CdMn2O4 (Fddd) by r2SCAN+U -> formation energy from the elements -1.9 eV per atom
Cu₂Sr₅Zn₅ (C2/m) by r²SCAN -> formation energy from the elements -0.1 eV per atom
Fe₁₆Si₇Zr₆ (I4/mmm) by r²SCAN -> formation energy from the elements -0.4 eV per atom
Cs₂F₂SZn (Pnma) by HSE06 -> formation energy from the elements -2.1 eV per atom
BaCd₂Hg₂Sr (Imm2) by HSE06 (remark: doubtful: it includes the strain energy of another functional's geometry) -> formation energy from the elements -0.4 eV per atom
Mg₂Pd₈Sb (C2/m) by r²SCAN -> formation energy from the elements -0.5 eV per atom
Ba₂OS (Pmmn) by r2SCAN+rVV10 -> formation energy from the elements -2.6 eV per atom
Cu4Ga3AlTe8 (C2) by r2SCAN+rVV10 -> formation energy from the elements -0.3 eV per atom
As₃Ni₄Sb (Cmcm) by r²SCAN -> formation energy from the elements -0.3 eV per atom
Zr4As2O13 (C2) by r²SCAN -> formation energy from the elements -2.7 eV per atom
CuIn₂NiPd (P3m1) by HSE06 -> formation energy from the elements -0.2 eV per atom
Cu₂TeY₂ (P6̄m2) by HSE06 -> formation energy from the elements -0.8 eV per atom